At the r²SCAN with spin–orbit coupling level, Al₃FeTa₂ in P6₃/mmc, no. 194 shows an E_MCA of -1.3 meV per magnetic atom.